With r2SCAN, we obtain for Hf2SnV2Te10 (space group P-3m1, no. 164) (remark: another spin order may be lower) a net moment of 2.79 μB/formula unit.
Calculations on Cu2FeAlO4 (space group P-3m1, no. 164) with HSE06 (remark: other calculations of this phase find no net moment) yield a net moment of 5.00 μB/formula unit.
Calculations on In4AsP3 (space group I-42m, no. 121) with r2SCAN+rVV10 yield a net moment of 0.00 μB/formula unit.
Calculations on Ni2GeTe5 (space group P-3m1, no. 164) with r2SCAN+rVV10 yield a net moment of 0.00 μB/formula unit.
Calculations on Bi24V2O41 (space group P222, no. 16) with r2SCAN yield a net moment of 0.00 μB/formula unit.
With r2SCAN, we obtain for MgCu2 (space group Fd-3m, no. 227) a net moment of 0.00 μB/formula unit.
With LDA, we obtain for SrZnSi (space group P63/mmc, no. 194) a net moment of 0.00 μB/formula unit.
Calculations on UMo4Ir15 (space group R-3m, no. 166) with r2SCAN yield a net moment of 0.00 μB/formula unit.
With r2SCAN, we obtain for Ti4Al3 (space group P6/mmm, no. 191) a net moment of 0.00 μB/formula unit.
Calculations on Ti4Mn2AlC5 (space group P63/mmc, no. 194) with r2SCAN yield a net moment of 0.00 μB/formula unit.
Calculations on Pb3HfSiSe7 (space group P63, no. 173) with r2SCAN yield a net moment of 0.00 μB/formula unit.
With r2SCAN, we obtain for Ce2MnIr2 (space group C2/m, no. 12) (remark: another spin order may be lower) a net moment of 1.08 μB/formula unit.